{"compound": "HfAu2", "space_group": "I4/mmm", "method": "DFT (PBEsol)", "conventional cell volume [Å³]": 107.7, "number of atoms in the cell": 6}
{"compound": "trigonal Ga6 S3 Se2 Te1", "space_group": "P3m1", "method": "r2SCAN+D3(BJ)", "conventional cell volume [Å³]": 286.2, "number of atoms in the cell": 12}
{"compound": "KNaHI", "space_group": "P4mm", "method": "r2SCAN meta-GGA", "conventional cell volume [Å³]": 127.4, "number of formula units Z": 1}
{"compound": "monoclinic Co1 Ni4 Pt3", "space_group": "C2", "method": "DFT (PBEsol)", "remark": "doubtful: it relaxed to a cell whose proportions differ from the given one's by over 8%", "conventional cell volume (Z = 2) [Å³]": 196.5, "volume per atom [Å³]": 12.28}
{"compound": "trigonal ordered GaP₀.₅As₀.₅", "space_group": "P3m1", "method": "r2SCAN meta-GGA", "conventional cell volume [Å³]": 86.77, "number of atoms in the cell": 4}
{"compound": "orthorhombic Be1 Br1 I1", "space_group": "Ima2", "method": "PET-MAD-S 1.6+D3(BJ) (machine-learned potential)", "conventional cell volume [Å³]": 368.9, "number of atoms in the cell": 12}
{"compound": "monoclinic Cl2 Nb1 S2", "space_group": "C2/m", "method": "PET-OMAD-S+D3(BJ) (machine-learned potential)", "conventional cell volume (20 atoms) [Å³]": 395.1}
{"compound": "Ti3V2Sn3", "space_group": "P63/mcm", "method": "r2SCAN meta-GGA", "conventional cell volume [Å³]": 291.7, "number of formula units Z": 2}
{"compound": "rhombohedral Al1 B1 In5 N7", "space_group": "R3m", "method": "DFT (PBEsol)", "conventional cell volume (hexagonal axes) [Å³]": 459.5, "number of formula units Z": 3, "volume per atom [Å³]": 10.94}
{"compound": "tetragonal Al3 Cr1", "space_group": "I4/mmm", "method": "HISS", "conventional cell volume (Z = 2) [Å³]": 123.1}
{"compound": "trigonal Al4 C13 S7 Zr16", "space_group": "P3m1", "method": "r2SCAN meta-GGA", "conventional cell volume (Z = 1) [Å³]": 590.4}
{"compound": "RbZn4As3", "space_group": "P4/mmm", "method": "r2SCAN meta-GGA", "conventional cell volume [Å³]": 179.4, "number of formula units Z": 1, "volume per atom [Å³]": 22.42}
{"compound": "orthorhombic ordered In₀.₇₅Al₀.₂₅N", "space_group": "Cmmm", "method": "PET-MAD-S 1.6 (machine-learned potential)", "conventional cell volume [Å³]": 184.7, "number of atoms in the cell": 16}
{"compound": "CaAu2Se2", "space_group": "P-3m1", "method": "DFT (PBEsol)", "conventional cell volume [Å³]": 117.6, "number of atoms in the cell": 5}
{"compound": "hexagonal Se1 Ti1", "space_group": "P6̄m2", "method": "GFN1-xTB (tight binding)", "conventional cell volume [Å³]": 36.22, "number of atoms in the cell": 2}
{"compound": "rhombohedral C1 N2 Ni1", "space_group": "R3̄m", "method": "r2SCAN+rVV10", "conventional cell volume (hexagonal axes) [Å³]": 116.4, "number of formula units Z": 3}
{"compound": "Zn7Fe22O40", "space_group": "P1", "method": "r2SCAN+U", "conventional cell volume (69 atoms) [Å³]": 749.3}
{"compound": "rock-salt PbSe", "method": "DFT (PBEsol)", "conventional cell volume (8 atoms) [Å³]": 227.3}
{"compound": "zinc-blende WN", "method": "DFT (PBE)", "conventional cell volume [Å³]": 101.7, "number of formula units Z": 4, "volume per atom [Å³]": 12.72}
{"compound": "monoclinic Hf1 Mn1 Na1 S4", "space_group": "Cm", "method": "r2SCAN meta-GGA", "conventional cell volume [Å³]": 309.8, "number of formula units Z": 2, "volume per atom [Å³]": 22.13}
{"compound": "monoclinic Ca1 Co2 O6 Pd1", "space_group": "C2/m", "method": "r2SCAN meta-GGA", "conventional cell volume [Å³]": 233.8, "number of atoms in the cell": 20}
{"compound": "cubic O6 Sb1 Sr2 Y1", "space_group": "Fm3̄m", "method": "DFT (PBEsol)", "conventional cell volume [Å³]": 570.4, "number of atoms in the cell": 40}
{"compound": "tetragonal Cr1 Cu2 Ni5", "space_group": "I4/mmm", "method": "r2SCAN meta-GGA", "conventional cell volume [Å³]": 175.0, "number of atoms in the cell": 16, "volume per atom [Å³]": 10.94}
{"compound": "monoclinic ordered In₀.₇₅Ga₀.₂₅N", "space_group": "Pm", "method": "GFN1-xTB (tight binding)", "conventional cell volume (16 atoms) [Å³]": 257.0}
{"compound": "C15 ScNi₂", "method": "r2SCAN meta-GGA", "conventional cell volume [Å³]": 321.1, "number of formula units Z": 8, "volume per atom [Å³]": 13.38}
{"compound": "Ca7CdSn16O40", "space_group": "Fmm2", "method": "HSE06 hybrid DFT", "conventional cell volume [Å³]": 3622, "number of formula units Z": 4}
{"compound": "L21 ScCu₂In", "method": "DFT (PBEsol)", "conventional cell volume [Å³]": 250.2, "number of atoms in the cell": 16, "volume per atom [Å³]": 15.64}
{"compound": "rhombohedral Mg3 Ni1 Sb1 Te2", "space_group": "R3m", "method": "r2SCAN+rVV10", "conventional cell volume (hexagonal axes) [Å³]": 479.2, "number of formula units Z": 3}
{"compound": "Ru5Pt3Ag2", "space_group": "Cmmm", "method": "DFT (PBE)", "conventional cell volume [Å³]": 301.0, "number of formula units Z": 2}
{"compound": "L10 MnPd", "space_group": "P4/mmm", "method": "DFT (PBE)", "conventional cell volume (Z = 1) [Å³]": 29.59}
{"compound": "TaS2", "space_group": "R-3m", "method": "PBE+D3(BJ)", "conventional cell volume (hexagonal axes, Z = 3) [Å³]": 171.0, "volume per atom [Å³]": 19.00}
{"compound": "tetragonal Al1 In1 Ir6 V4", "space_group": "I4/mmm", "method": "AM05", "conventional cell volume [Å³]": 334.7, "number of formula units Z": 2}